Simulation summary

| crystal | symmetry | case | theory | remark | result |
|---|---|---|---|---|---|
| La$_{4}$PdAg$_{3}$ | Pmm2, no. 25 | - | r2SCAN+SOC | - | average DOS within approximately ±0.4 eV of the Fermi level 0.925 states/eV per atom |
| BaPbHfNbO$_{6}$ | P4/nmm, no. 129 | - | vdW-DF3-opt1 | doubtful: the average over energy may be far from the value at the Fermi level itself, and can even change the other way | average DOS within approximately ±0.4 eV of the Fermi level 0.335 states/eV per atom |
| C$_{20}$H$_{20}$AsF$_{6}$O$_{4}$S$_{12}$ | P$\bar{1}$, no. 2 | external pressure of 2 GPa | PBEsol+D3(BJ) | - | average DOS within approximately ±0.4 eV of the Fermi level 0.067 states/eV per atom |
| Ag6InSb | P4/mmm | - | r²SCAN | - | average DOS within approximately ±0.4 eV of the Fermi level 0.263 states/eV per atom |
| CrB-type yttrium monosilicide | - | - | LDA | - | average DOS within approximately ±0.4 eV of the Fermi level 0.562 states/eV per atom |
| YbAl2Si2 | P-3m1 | neutral Al vacancy, 30-atom cell | HSE06 | doubtful | average DOS within approximately ±0.4 eV of the Fermi level 0.282 states/eV per atom |
| Co$_{4}$CuAgAl$_{2}$ | Cmmm, no. 65 | - | HSE06 | - | average DOS within approximately ±0.4 eV of the Fermi level 0.211 states/eV per atom; spin polarization around the Fermi energy 25.96 %; max. Γ phonon freq. (computed cell) 303.5 cm^-1; largest on-site spin moment 1.973 μB |
| Nb$_{2}$CuC MAX phase | - | tungsten atom occupying a niobium lattice site, substitution level 1/16 | r2SCAN+SOC | - | average DOS within approximately ±0.4 eV of the Fermi level 0.602 states/eV per atom |
| Ta$_{5}$VPd$_{4}$ | Cmmm, no. 65 | - | GGA-PBEsol | doubtful: it relaxed to a cell whose proportions differ from the given one's by over 8% | average DOS within approximately ±0.4 eV of the Fermi level 0.771 states/eV per atom; polycrystalline shear modulus in the Voigt-Reuss-Hill approximation 65.09 GPa; E$_{Hill}$ 177.4 GPa; max. Γ phonon freq. (computed cell) 237.4 cm^-1; energy of mixing ΔE$_{mix}$ (reference states: Ta$_{3}$Pd$_{2}$ and V$_{3}$Pd$_{2}$, both in space group I4/mmm) 3.002 meV/atom; VRH Poisson's ratio 0.363 |
| D019 MoCo3 | P63/mmc | - | r2SCAN-L | - | average DOS within approximately ±0.4 eV of the Fermi level 0.836 states/eV per atom; spin polarization around the Fermi energy 1.82 %; largest on-site spin moment 0.518 μB |
| FeRhPt | I4mm, no. 107 | - | r²SCAN | not the ground state | average DOS within approximately ±0.4 eV of the Fermi level 0.798 states/eV per atom; spin polarization around the Fermi energy -10.20 %; largest on-site spin moment 3.336 μB |
| TiFeCo$_{4}$ | F$\bar{4}$3m, no. 216 | - | GAM | doubtful | average DOS within approximately ±0.4 eV of the Fermi level 1.149 states/eV per atom; spin polarization around the Fermi energy -63.03 %; largest on-site spin moment 2.924 μB |
| pyrite-type palladium(II) fluoride | - | - | GGA-PBEsol | - | average DOS within approximately ±0.4 eV of the Fermi level 0.720 states/eV per atom |
| SrAgZnSi2 | I-4m2 | In substituting for Zn, 1 in 5 | r²SCAN | - | average DOS within approximately ±0.4 eV of the Fermi level 0.206 states/eV per atom |
| Zr$_{2}$NbVN$_{4}$ | P1, no. 1 | - | GGA-PBEsol | - | average DOS within approximately ±0.4 eV of the Fermi level 0.336 states/eV per atom |
| RuCu$_{3}$Al$_{6}$ | P3m1, no. 156 | neutral copper self-interstitial, 40 atoms per supercell | GGA-PBEsol | - | average DOS within approximately ±0.4 eV of the Fermi level 0.207 states/eV per atom |